Ni3GeSe2 (P63/mmc)
functional: BEEF-vdW
cell volume V: 206.1 Å³
number of atoms in the cell: 12

Zr2Zn2GaAl (P-6m2)
functional: r2SCAN
cell volume V: 103.5 Å³
number of formula units Z: 1
volume per atom: 17.25 Å³

Sr6ZnOs2O12 (C2/m)
functional: r2SCAN
cell volume V (Z = 2): 587.2 Å³
volume per atom: 13.98 Å³

cubic La2MnCoO6
functional: PET-OMat-S (machine-learned potential)
cell volume V: 476.8 Å³
number of atoms in the cell: 40

SrLa4Ti4O15 (P-3c1)
functional: r2SCAN
cell volume V (Z = 2): 587.0 Å³

cubic HfW2O8
functional: HSE06
cell volume V: 772.2 Å³
number of formula units Z: 4

Ta2WMoC4 (Amm2)
functional: BEEF-vdW
cell volume V: 176.9 Å³
number of formula units Z: 2

Cd(BrO3)2·2H2O (P212121)
functional: r²SCAN+rVV10
cell volume V (60 atoms): 679.8 Å³

Zr2CN (P-6m2)
functional: LDA
cell volume V: 97.06 Å³
number of formula units Z: 2

CdVBiO6 (P-1)
functional: PET-MAD-S 1.6 (machine-learned potential)
cell volume V (Z = 2): 238.6 Å³
volume per atom: 13.26 Å³

Sr2NbMoO6 (I4/m)
functional: r2SCAN
cell volume V: 259.6 Å³
number of atoms in the cell: 20
volume per atom: 12.98 Å³

Ge7Sn2Si (Imm2)
functional: PET-OMat-S (machine-learned potential)
cell volume V: 517.7 Å³
number of formula units Z: 2